First-principles data

[r2SCAN+U] FeMn2O4 (space group C2/m, No. 12): magnetic moment on the iron atom = -3.71 μB
[r2SCAN+rVV10] PuTlLiCl6 (space group P-31c, No. 163): magnetic moment on the plutonium atom = 3.87 μB
[r2SCAN] AgNiS2O8 (space group P-1, No. 2): magnetic moment on the silver atom = -0.46 μB, magnetic moment on the nickel atom = 1.64 μB
[r2SCAN] Pd3RhFe2 (space group Cmmm, No. 65): magnetic moment on the iron atom = 3.47 μB, magnetic moment on the rhodium atom = 0.94 μB